Computed values

alpha-ZnP2 [P43212], Zn migration by the vacancy mechanism, charge: 2, path: the easiest that leads in all three directions | r²SCAN on a learned potential's paths | 3D migration barrier 1.61 eV
MgGa2SnN4 [I-42m], Mg migration by the vacancy mechanism, charge: 2, path: the easiest that leads in all three directions | r²SCAN on a learned potential's paths | 3D migration barrier 7.66 eV